At the r2SCAN level, Ta7P4 (space group C2/m) shows a Ta-5d N(EF) per eV per Ta atom of 0.63 and a P-3p N(EF) per eV per P atom of 0.088.
At the r2SCAN level, Ag3InF7 (space group Cm) shows an Ag-4d N(EF) per eV per Ag atom of 0.54, an In-5s N(EF) per eV per In atom of 0.001, an In-5p N(EF) per eV per In atom of 0.009 and a F-2p N(EF) per eV per F atom of 0.093.
At the r2SCAN level, FeCo5 (space group P-1) shows a Fe-3d N(EF) per eV per Fe atom of 0.42 and a Co-3d N(EF) per eV per Co atom of 0.77.
At the r2SCAN level, Hf4GeSb7 (space group Pm) shows a Hf-5d N(EF) per eV per Hf atom of 0.37, a Ge-4s N(EF) per eV per Ge atom of 0.052, a Ge-4p N(EF) per eV per Ge atom of 0.13, a Sb-5s N(EF) per eV per Sb atom of 0.027 and a Sb-5p N(EF) per eV per Sb atom of 0.20.